[r²SCAN+U] Ni2PdO4 (Cmmm): shear modulus = 73.3 GPa, Young's modulus = 188 GPa, Poisson ratio = 0.28, density = 6.40 g/cm³, hydrostatic bulk modulus = 141 GPa, universal anisotropy index = 0.22